DFT results

AgZn2AlSe4 (I-42m), antisite Ag on the Zn sublattice, growth conditions most conducive to defect formation | r²SCAN with HSE06 band edges | formation energy with the Fermi level at midgap: 0.13 eV
wurtzite-kesterite Ag2ZnSiS4, missing Ag atom, Wyck. 2a, frac. coords. 0 0.15 0, most defect-favoring growth limit | r²SCAN with HSE06 band edges | formation energy with the Fermi level at midgap: -0.03 eV
ZnInGeAs3 (Cm), antisite Ge on the In sublattice, growth conditions most conducive to defect formation | r²SCAN+rVV10 with HSE06 band edges | formation energy with the Fermi level at midgap: 0.10 eV
Cu4SiP8 (I41/a), substitutional O on the P site, 16f position, fractional coordinates 0.09, 0.14, 0.37, synthesis conditions most favouring the defect | r²SCAN with HSE06 band edges | formation energy with the Fermi level at midgap: 3.17 eV
Li2MgSi (P-43m), substitutional Tb on the Li site, at (0.23, 0.23, 0.23), Wyckoff 4e, for the growth condition that minimizes the defect's E_f | r²SCAN with HSE06 band edges (remark: further charges may be stable) | formation energy with the Fermi level at midgap: 1.73 eV
alpha-boron suboxide, missing B atom, 18h site at (0.16, 0.84, 0.14), under the most favorable growth conditions for the defect | r²SCAN with HSE06 band edges | formation energy with the Fermi level at midgap: 4.72 eV
InAsSe3 (C2/m), interstitial As, in the growth that favours it most | r²SCAN+rVV10 with HSE06 band edges (remark: further charges may be stable) | formation energy with the Fermi level at midgap: 0.13 eV
La3ZnAlS7 (P63), S vacancy, site 6c at 0.1 0.58 0.27, in the growth that favours it most | r²SCAN with HSE06 band edges (remark: further charges may be stable) | formation energy with the Fermi level at midgap: 1.01 eV
RbTiO(PO4) (rubidium titanyl phosphate) (Pna21), missing Rb atom, Wyck. 4a, frac. coords. 0.11 0.19 0, most defect-favoring growth limit | r²SCAN with HSE06 band edges (remark: further charges may be stable) | formation energy with the Fermi level at midgap: 0.44 eV
KLaS2 (potassium lanthanum sulfide) (R-3m), missing S atom, growth conditions most conducive to defect formation | r²SCAN+rVV10 with HSE06 band edges (remark: further charges may be stable) | formation energy with the Fermi level at midgap: -0.31 eV
Cd4ZnTe5 (R3m), missing Cd atom, Wyck. 3a, frac. coords. 0 0 0.4, most defect-favoring growth limit | r²SCAN+rVV10 with HSE06 band edges (remark: further charges may be stable) | formation energy with the Fermi level at midgap: 0.91 eV
Ga2GeO5 (Cmcm), substitutional Si on the Ga site, growth conditions most conducive to defect formation | r²SCAN with HSE06 band edges | formation energy with the Fermi level at midgap: -0.04 eV
YPSe3S (P-1), interstitial S, in the growth that favours it most | r²SCAN+rVV10 with HSE06 band edges (remark: further charges may be stable) | formation energy with the Fermi level at midgap: 0.86 eV
Ta2FePtSn2 (I-42d), substitutional B on the Sn site, growth conditions most conducive to defect formation | r²SCAN with HSE06 band edges (remark: further charges may be stable) | formation energy with the Fermi level at midgap: 3.88 eV
AgScP2S6 (P-31c), F on S's site, in the growth that favours it most | r²SCAN+rVV10 with HSE06 band edges | formation energy with the Fermi level at midgap: 1.46 eV
Cu2CdGeTeS3 (Cm), missing Cu atom, growth conditions most conducive to defect formation | r²SCAN with HSE06 band edges | formation energy with the Fermi level at midgap: 0.08 eV
3R beta-copper(I) thiocyanate (R3m), missing S atom, equilibrated with the crystal's decomposition phases | r²SCAN with HSE06 band edges | formation energy with the Fermi level at midgap: 0.75 eV
LiTbSe2 (R-3m), substitutional As on the Se site, growth conditions most conducive to defect formation | r²SCAN with HSE06 band edges | formation energy with the Fermi level at midgap: 1.04 eV
V2O5 (vanadium pentoxide) (Cmcm), missing O atom, 8f site at (0, 0.25, 0.57), in equilibrium with the host's decomposition products | r²SCAN+rVV10 with HSE06 band edges (remark: further charges may be stable; From another starting structure this defect rearranged the whole cell, so a lower form exists, its energies are upper limits, and its levels may be wrong) | formation energy with the Fermi level at midgap: 1.89 eV
BaSiO3 (R-3m), interstitial H, in the growth that favours it most | r²SCAN with HSE06 band edges | formation energy with the Fermi level at midgap: 1.52 eV
SrGaAlS4 (P4/nbm), Si on Ga's site, in the growth that favours it most | r²SCAN with HSE06 band edges (remark: further charges may be stable) | formation energy with the Fermi level at midgap: -0.10 eV
Y2S3 (Pnma), O on S's site, site 4c at 0.27 0.25 0.19, in the growth that favours it most | r²SCAN with HSE06 band edges | formation energy with the Fermi level at midgap: 1.22 eV
La3GaO6 (Cmc21), interstitial La, growth conditions most conducive to defect formation | r²SCAN with HSE06 band edges | formation energy with the Fermi level at midgap: 3.39 eV
Zr2N2Se (P63/mmc), substitutional F on the Se site, growth conditions most conducive to defect formation | r²SCAN with HSE06 band edges | formation energy with the Fermi level at midgap: 0.24 eV